Simulation summary

Calculations on SnRhTe (#14) with r²SCAN yield a first-neighbor distance r(Rh–Sn) of 2.61 Å and a first-neighbor distance r(Rh–Te) of 2.69 Å. With r²SCAN, we obtain for SrIr4Ga2Ge4 (I-42m) a first-neighbor distance r(Ir–Ge) of 2.37 Å, a first-neighbor distance r(Ir–Ga) of 2.63 Å and a first-neighbor distance r(Sr–Ge) of 3.23 Å. Calculations on K₃NpO₄(OH)₂·2H₂O (#14) with r²SCAN yield a first-neighbor distance r(O–H) of 0.98 Å, a first-neighbor distance r(Np–O) of 1.87 Å and a first-neighbor distance r(K–O) of 2.70 Å. With r²SCAN, we obtain for Zn₃CaGe₂ (#12) a first-neighbor distance r(Zn–Ge) of 2.48 Å and a first-neighbor distance r(Ca–Ge) of 3.09 Å. With r²SCAN, we obtain for Sc5Ru4Ir (P4/mmm) a first-neighbor distance r(Sc–Ru) of 2.75 Å and a first-neighbor distance r(Sc–Ir) of 2.79 Å. With r2SCAN+U, we obtain for CoMgSi₂O₆ (#15) a first-neighbor distance r(Si–O) of 1.59 Å, a first-neighbor distance r(Mg–O) of 2.03 Å and a first-neighbor distance r(Co–O) of 2.04 Å. With r²SCAN, we obtain for Ni₃Sb₂Se₂ (#12) a first-neighbor distance r(Ni–Se) of 2.30 Å and a first-neighbor distance r(Ni–Sb) of 2.62 Å. With r2SCAN+rVV10, we obtain for Bi₂AgRbBr₈ (#2) a first-neighbor distance r(Ag–Br) of 2.65 Å, a first-neighbor distance r(Bi–Br) of 2.76 Å and a first-neighbor distance r(Rb–Br) of 3.24 Å. Calculations on Sr3Ce2HfN6 (C2/m) with r²SCAN yield a first-neighbor distance r(Hf–N) of 2.29 Å, a first-neighbor distance r(Ce–N) of 2.42 Å and a first-neighbor distance r(Sr–N) of 2.64 Å. Calculations on BaNiSe₂O₆ (#15) with r2SCAN+U yield a first-neighbor distance r(Se–O) of 1.68 Å, a first-neighbor distance r(Ni–O) of 1.98 Å and a first-neighbor distance r(Ba–O) of 2.73 Å. Calculations on Mg₂Ba₂GeSi (#187) with r²SCAN yield a first-neighbor distance r(Mg–Ge) of 2.72 Å, a first-neighbor distance r(Mg–Si) of 2.72 Å and a first-neighbor distance r(Ba–Mg) of 3.62 Å. Calculations on PdCeCl₆ (#2) with r2SCAN+rVV10 yield a first-neighbor distance r(Pd–Cl) of 2.32 Å and a first-neighbor distance r(Ce–Cl) of 2.52 Å.